{"compound": "AlAs", "method": "DFT (PBE)", "conventional cell volume (Z = 4) [Å³]": 188.5}
{"compound": "orthorhombic MnFeNS", "space_group": "Pna2₁", "method": "r2SCAN meta-GGA", "conventional cell volume [Å³]": 239.0, "number of atoms in the cell": 16, "volume per atom [Å³]": 14.94}
{"compound": "tetragonal MnCo₂InN", "space_group": "P4/mmm", "method": "r2SCAN meta-GGA", "conventional cell volume (5 atoms) [Å³]": 59.05}
{"compound": "trigonal Pt₃S₂Se₄", "space_group": "P3m1", "method": "r²SCAN+rVV10", "conventional cell volume (9 atoms) [Å³]": 182.8}
{"compound": "trigonal K₈Sb₃", "space_group": "P3̄m1", "method": "r2SCAN meta-GGA", "conventional cell volume (Z = 1) [Å³]": 453.0}
{"compound": "orthorhombic WMoIrCo", "space_group": "Pmmm", "method": "optPBE-vdW", "conventional cell volume (4 atoms) [Å³]": 57.03}
{"compound": "CoNi5Cu4", "space_group": "P4/mmm", "method": "CHGNet 0.3.0 (machine-learned potential)", "conventional cell volume (10 atoms) [Å³]": 111.6}
{"compound": "Ag5Cu2Al5", "space_group": "P3m1", "method": "rev-vdW-DF2", "conventional cell volume (12 atoms) [Å³]": 189.7}
{"compound": "CaCu5-type YCu₅", "method": "r2SCAN meta-GGA", "conventional cell volume (6 atoms) [Å³]": 87.63}
{"compound": "cubic Sr₂PdCuH₆", "space_group": "Fm3̄m", "method": "r2SCAN meta-GGA", "conventional cell volume [Å³]": 433.2, "number of atoms in the cell": 40}
{"compound": "In6GaSn2", "space_group": "C2/m", "method": "r2SCAN meta-GGA", "conventional cell volume (18 atoms) [Å³]": 467.6, "volume per atom [Å³]": 25.98}
{"compound": "trigonal Cu₂ZrCl₆", "space_group": "P3̄", "method": "r2SCAN meta-GGA", "conventional cell volume [Å³]": 216.2, "number of atoms in the cell": 9, "volume per atom [Å³]": 24.02}
{"compound": "Ge4SnSe5", "space_group": "I4/mmm", "method": "DFT (PBEsol)", "conventional cell volume (20 atoms) [Å³]": 451.9}
{"compound": "orthorhombic NbSiC₂", "space_group": "Pmn2₁", "method": "r2SCAN meta-GGA", "conventional cell volume (Z = 2) [Å³]": 97.44}
{"compound": "tetragonal RhPb₂", "space_group": "I4/mcm", "method": "r2SCAN meta-GGA", "conventional cell volume (Z = 4) [Å³]": 265.9, "volume per atom [Å³]": 22.16}
{"compound": "trigonal CSi₃", "space_group": "P3m1", "method": "DFT (PBEsol)", "conventional cell volume (Z = 1) [Å³]": 57.91, "volume per atom [Å³]": 14.48}